Experimentally, GeSe (orthorhombic, Pnma) has a band gap of 1.16 eV. GeSe (space group Cc) was studied in DFT-HSE06, where its calculated bandgap energy equals 0.97 eV. Within DFT-r2SCAN, Zn3Mg9Ca (space group C2/m) is found to have a volume of 21.2 Å³/atom. CoCuP (space group F-43m) was studied in MACE-MPA-0 (machine-learned potential), where its softest optical mode frequency at q = 0 (negative if unstable) equals 191.4 1/cm. SnRb5P3 (space group P21/c) (temperature: 300) was studied in Boltzmann equation in r2SCAN+rVV10, where its mean κ_lat at room temperature obtained by solving the phonon Boltzmann equation with r2SCAN force constants equals 0.36 W m⁻¹ K⁻¹, its r2SCAN BTE phonon thermal conductivity κ_ph in the direction of poorest heat conduction at room temperature equals 0.32 W m⁻¹ K⁻¹, its ratio of maximum to minimum directional lattice thermal conductivity at room temperature from the Boltzmann transport equation with the r2SCAN functional equals 1.20, its mean relative phonon linewidth at room temperature (dispersion-corrected r2SCAN) equals 4.7 % and its coherence fraction κ_C/(κ_P + κ_C) at room temperature in vdW-corrected r2SCAN equals 49 %. Cu5PdNi6 (space group Immm) was studied in DFT-r2SCAN, where its V_zz at the Pd nucleus equals 0.86 ×10²¹ V/m², its EFG asymmetry parameter η at the Pd site equals 0.35, its magnitude of the Pd quadrupole coupling constant equals 13.8 MHz and its highest Pd NQR frequency equals 4.04 MHz. Zn4Mg2Se5Te (space group Cm) was studied in PET-OMAD-S (machine-learned potential), where its volume equals 24.6 Å³/atom. Ga5FeZr (space group P4/mmm) was studied in DFT-r2SCAN, where its elastic modulus c11 equals 203 GPa, its elastic modulus c12 equals 40.9 GPa, its elastic modulus c13 equals 70.6 GPa, its elastic modulus c33 equals 183 GPa, its elastic modulus c44 equals 59.2 GPa and its elastic modulus c66 equals 53.2 GPa. Within r2SCAN+rVV10, Pd7Se2(100) (P21/c)/Li3P(0001) (P63/mmc) is found to have a shortest interfacial contact distance of 2.27 angstrom and an interface dipole (ID) of 2.36 eV. Within DFT-r2SCAN, W2AcTmN6 (space group C2/c) is found to have an electron mass 20° off the [10−1] direction of 2.0 m_e, a b-axis electron effective mass of 2.5 m_e and an electron mass 11° off the [101] direction of 3.5 m_e. Sc5PS5 (space group C2/m) was studied in DFT-r2SCAN, where its plasma energy equals 3.67 eV, its Fermi-surface rms average of v_F equals 5.72 ×10⁵ m/s, its ρ_0 × λ equals 21.8 ×10⁻¹⁶ Ω m², its lowest Drude plasma frequency equals 3.12 eV, its max. plasma freq. equals 4.02 eV and its ρλ product along the best axis equals 18.7 ×10⁻¹⁶ Ω m². In5IrSc6 (space group Immm) was studied in DFT-r2SCAN, where its closest Sc–Ir contact distance equals 2.83 angstrom, its closest Sc–In contact distance equals 2.98 angstrom and its minimum In–In interatomic distance equals 3.09 angstrom. Within r2SCAN+U, WMnRa2O6 (space group Fm-3m) is found to have an energy separation to the next valence band of the same spin of 0.00 eV. Within r2SCAN+rVV10, U3PbRb2S8 (space group R3m) is found to have an energy above the convex hull of 90 meV per atom, an E_coh per atom of 4.91 eV per atom, a density of 4.96 g/cc and a heat of formation with spin-orbit effects included of -1.511 eV per atom. Within DFT-r2SCAN, La2Ni4CuB4 (space group C2/m) is found to have a lightness (L*) of 75, an a* value of 2, a yellowness (b*) of 2 and a C*_ab of 3. InK2 (space group P6/mmm) was studied in DFT-HSE06, where its volume equals 42.3 Å³/atom. Li3NbO4 (space group P2/c) was studied in DFT-r2SCAN, where its modulus of rigidity equals 59.0 GPa, its Young modulus equals 148 GPa, its ν equals 0.25, its density equals 3.97 g/cc, its bulk modulus equals 98.6 GPa and its universal elastic anisotropy (A_U) equals 1.7.